Calculated properties

| Compound | Symmetry | Method | Remark | Result |
|---|---|---|---|---|
| Ga2BP3 | Cc | PET-MAD-S 1.6 (machine-learned potential) | - | cell volume (24 atoms) 405.3 Å³ |
| Mo3O12W | P1 | GGA-PBEsol | - | cell volume (16 atoms) 216.2 Å³ |
| Co2CuMnN | P4/mmm | LDA | doubtful | cell volume 48.58 Å³; number of formula units Z 1; volume per atom 9.716 Å³ |
| Al5La3Ni | P-62m | r²SCAN | - | cell volume 206.4 Å³; number of atoms in the cell 9; volume per atom 22.93 Å³ |
| BaAuIn5 | P4/mmm | WC | - | cell volume 188.7 Å³; number of atoms in the cell 7 |
| trieuropium tetrasulfide (Eu3S4) | I-43d | HSE06 | - | cell volume (Z = 4) 628.6 Å³ |
| CCo3Na | Amm2 | GGA-PBE | - | cell volume (20 atoms) 222.8 Å³ |
| P4Pd2Sr | Fddd | r²SCAN | - | cell volume 1060 Å³; number of atoms in the cell 56 |
| BaNi4SrZn6 | Amm2 | SevenNet-l3i5 (machine-learned potential) | - | cell volume 429.2 Å³; number of formula units Z 2 |
| AgBaCuGeS4 | I-4 | HSE06 | - | cell volume 363.7 Å³; number of formula units Z 2 |
| B4VW | Pmma | GGA-PBEsol | - | cell volume (12 atoms) 98.50 Å³ |
| zinc-blende AlP | F-43m | GGA-PBEsol | - | cell volume (Z = 4) 163.4 Å³ |
| GaSb2ScTe6 | R3m | rVV10 | - | cell volume (hexagonal axes, 30 atoms) 955.7 Å³ |
| CCuSr | P-1 | r²SCAN | - | cell volume (Z = 18) 951.5 Å³ |
| rock-salt lead monotelluride | - | r2SCAN+rVV10 | - | cell volume 273.5 Å³; number of atoms in the cell 8 |
| rock-salt HfC | Fm-3m | r²SCAN | - | cell volume (8 atoms) 99.92 Å³; volume per atom 12.49 Å³ |